Calculated properties

r²SCAN predicts that Gd1 Mo4 Na5 O16 (I41/a, tetragonal) (at T = 300 K) has a lattice thermal conductivity within one 100 nm grain (a) of 1.2 W/(m K), a lattice thermal conductivity within one 100 nm grain (b) of 1.2 W/(m K) and a lattice thermal conductivity within one 100 nm grain (c) of 1.1 W/(m K). r²SCAN predicts that Cr1 Ga1 Ti2 (P4/mmm, tetragonal) has a net magnetic moment of 0.00 μB/atom. r²SCAN gives Ca3 N3 Ru1 (Cmcm, orthorhombic) a calculated band gap of 0.05 eV. r²SCAN predicts that Mg5 Ni2 Sr1 (Immm, orthorhombic) (remark: metallic, and in good metals electrons carry most of the heat) has a bulk over shear modulus of 2.00, a longitudinal sound speed of 4.84 km/s, a transverse sound speed of 2.65 km/s, a mean sound speed of 2.96 km/s, a Debye temperature of 316 K and a minimum lattice thermal conductivity of 0.73 W/(m K).